Calculated properties

HfTiSi [P4/nmm] / r²SCAN (remark: metallic, and in good metals electrons carry most of the heat) / electronic thermal conductivity by Wiedemann Franz at 300 K: 22 W/(m K) / bulk over shear modulus: 1.79 / longitudinal sound speed: 5.53 km/s / transverse sound speed: 3.13 km/s / mean sound speed: 3.48 km/s / Debye temperature: 402 K / minimum lattice thermal conductivity: 0.99 W/(m K)
TiCuGe [Pnma] / r²SCAN (remark: metallic, and in good metals electrons carry most of the heat) / electronic thermal conductivity by Wiedemann Franz at 300 K: 13 W/(m K) / bulk over shear modulus: 2.29 / longitudinal sound speed: 5.75 km/s / transverse sound speed: 3.02 km/s / mean sound speed: 3.38 km/s / Debye temperature: 414 K / minimum lattice thermal conductivity: 1.1 W/(m K)
ScCrRh4Al2 [P4/mmm] / r²SCAN (remark: metallic, and in good metals electrons carry most of the heat) / electronic thermal conductivity by Wiedemann Franz at 300 K (PBEsol): 8.6 W/(m K) / bulk over shear modulus: 2.09 / longitudinal sound speed: 6.15 km/s / transverse sound speed: 3.32 km/s / mean sound speed: 3.71 km/s / Debye temperature: 457 K / minimum lattice thermal conductivity: 1.2 W/(m K)
YNb2B6 [P6/mmm] / r²SCAN (remark: metallic, and in good metals electrons carry most of the heat) / electronic thermal conductivity by Wiedemann Franz at 300 K: 65 W/(m K) / bulk over shear modulus: 1.20 / longitudinal sound speed: 9.10 km/s / transverse sound speed: 5.72 km/s / mean sound speed: 6.30 km/s / Debye temperature: 870 K / minimum lattice thermal conductivity: 2.5 W/(m K)
NbV4Mo [F-43m] / r²SCAN (remark: metallic, and in good metals electrons carry most of the heat) / electronic thermal conductivity by Wiedemann Franz at 300 K: 46 W/(m K) / bulk over shear modulus: 2.88 / longitudinal sound speed: 6.48 km/s / transverse sound speed: 3.16 km/s / mean sound speed: 3.55 km/s / Debye temperature: 432 K / minimum lattice thermal conductivity: 1.2 W/(m K)
Mg3RhIr2Sn3 [P-62m] / r²SCAN (remark: metallic, and in good metals electrons carry most of the heat) / electronic thermal conductivity by Wiedemann Franz at 300 K: 32 W/(m K) / bulk over shear modulus: 2.48 / longitudinal sound speed: 4.38 km/s / transverse sound speed: 2.24 km/s / mean sound speed: 2.51 km/s / Debye temperature: 286 K / minimum lattice thermal conductivity: 0.72 W/(m K)
Sr7Bi3O2 [I4/mmm] / r²SCAN+rVV10 (remark: metallic, and in good metals electrons carry most of the heat) / electronic thermal conductivity by Wiedemann Franz at 300 K (PBEsol + spin-orbit coupling): 8.3 W/(m K) / bulk over shear modulus: 1.86 / longitudinal sound speed: 3.43 km/s / transverse sound speed: 1.92 km/s / mean sound speed: 2.14 km/s / Debye temperature: 206 K / minimum lattice thermal conductivity: 0.42 W/(m K)
HfRuGa5 [P4/mmm] / r²SCAN (remark: metallic, and in good metals electrons carry most of the heat) / electronic thermal conductivity by Wiedemann Franz at 300 K: 30 W/(m K) / bulk over shear modulus: 2.47 / longitudinal sound speed: 4.60 km/s / transverse sound speed: 2.36 km/s / mean sound speed: 2.64 km/s / Debye temperature: 308 K / minimum lattice thermal conductivity: 0.79 W/(m K)
Zr4CuO2 [Cmcm] / r²SCAN (remark: metallic, and in good metals electrons carry most of the heat) / electronic thermal conductivity by Wiedemann Franz at 300 K: 13 W/(m K) / bulk over shear modulus: 2.11 / longitudinal sound speed: 6.25 km/s / transverse sound speed: 3.36 km/s / mean sound speed: 3.76 km/s / Debye temperature: 452 K / minimum lattice thermal conductivity: 1.2 W/(m K)
Nb3B2 [P4/mbm], at 300 K / r²SCAN (remark: metallic, and in good metals electrons carry most of the heat; the lattice part leaves out scattering by electrons, so may be too high) / electronic thermal conductivity by Wiedemann Franz at 300 K: 83 W/(m K) / lattice thermal conductivity: 150 W/(m K) / isotopically pure lattice thermal conductivity: 150 W/(m K) / lattice thermal conductivity in 100 nm grains: 43 W/(m K) / lattice thermal diffusivity: 58 mm²/s / isochoric heat capacity: 2.56 MJ/(m³ K) / heat capacity weighted anharmonic linewidth percent of frequency: 0.15 [expt.: thermal conductivity = 12 W/(m K) (300 K)]
Ti2VC3 [Immm] / r²SCAN (remark: metallic, and in good metals electrons carry most of the heat) / electronic thermal conductivity by Wiedemann Franz at 300 K: 26 W/(m K) / bulk over shear modulus: 1.35 / longitudinal sound speed: 10.4 km/s / transverse sound speed: 6.34 km/s / mean sound speed: 7.00 km/s / Debye temperature: 978 K / minimum lattice thermal conductivity: 2.8 W/(m K)